Task: estimate the r2SCAN result for orthorhombic lithium magnesium nitride.
Answer: c<sub>V</sub>(298 K) 1.20 J/(g K)